Calculated properties

## GeSiTi2 (space group Pmmm)
LDA results
unit cell volume: 57.96 Å³
number of formula units Z: 1

## silver thiogallate (space group R-3m)
r2SCAN results
unit cell volume (hexagonal axes, 12 atoms): 244.7 Å³
volume per atom: 20.39 Å³

## InSiTe (space group R-3m)
r2SCAN+rVV10 results
unit cell volume (hexagonal axes): 536.6 Å³
number of formula units Z: 6

## ordered In0.5Ga0.5P0.75As0.25 (space group P3m1)
HSE06 results
unit cell volume (8 atoms): 189.2 Å³

## CdCsNaO2 (space group P2_1/c)
r2SCAN results
unit cell volume: 385.0 Å³
number of atoms in the cell: 20

## S2ScSr (space group R-3m)
HSE06 results
unit cell volume (hexagonal axes, 12 atoms): 258.4 Å³
volume per atom: 21.53 Å³

## Ti2ZnZr2 (space group C2/c)
r2SCAN results
unit cell volume: 378.2 Å³
number of formula units Z: 4
volume per atom: 18.91 Å³

## ScInS2 (space group R-3m)
r2SCAN results
unit cell volume (hexagonal axes): 272.6 Å³
number of formula units Z: 3